DFT results

According to r²SCAN, VIr2Zn [#123] has a unit cell volume of 54.70 Å³ and a number of atoms in the cell of 4. According to OFR2, β-Nb2N [P-31m] has a unit cell volume of 120.3 Å³, a number of formula units Z of 3 and a volume per atom of 13.37 Å³. According to r²SCAN, NiFe5O8 [#166] has a unit cell volume (hexagonal axes, 42 atoms) of 433.9 Å³. At the GGA-PBEsol level, Ta3NbC4 [#221] shows a unit cell volume of 87.70 Å³ and a number of formula units Z of 1. According to r2SCAN+rVV10, NbVO5 [#62] has a unit cell volume of 458.9 Å³ and a number of atoms in the cell of 28. At the r2SCAN+D4 level, Bi2IBr [#12] shows a unit cell volume of 621.8 Å³ and a number of formula units Z of 4. At the r²SCAN level, Ti4VMoC3N3 [R3m] shows a unit cell volume (hexagonal axes, Z = 3) of 347.0 Å³. At the GGA-PBEsol level, Cs2In2(Te4O10)(TeO3)2 [#2] shows a unit cell volume (26 atoms) of 467.5 Å³ and a volume per atom of 17.98 Å³. At the GGA-PBE level, AgLi7O4 [#166] shows a unit cell volume (hexagonal axes, 36 atoms) of 463.1 Å³ and a volume per atom of 12.86 Å³. According to GGA-PBEsol, Y2VAsO8 [#119] has a unit cell volume of 313.9 Å³ and a number of formula units Z of 2. At the r2SCAN+U level, Cr2Si5O12 [#12] shows a unit cell volume (76 atoms) of 1096 Å³ and a volume per atom of 14.42 Å³. At the PET-OMat-S+D3(BJ) (machine-learned potential) level, chalcopyrite MgSiP2 shows a unit cell volume of 326.4 Å³, a number of formula units Z of 4 and a volume per atom of 20.40 Å³. At the r2SCAN+D3 level, B33 ZrNi [Cmcm] shows a unit cell volume of 130.2 Å³ and a number of formula units Z of 4. According to LDA, Li5NBr2 [#71] has a unit cell volume of 256.9 Å³ and a number of atoms in the cell of 16. At the GGA-PBE level, SnPbGe2 [#156] shows a unit cell volume (Z = 1) of 125.5 Å³. According to HSE06, Cs2IBr3F2 [#107] has a unit cell volume of 582.2 Å³ and a number of formula units Z of 2.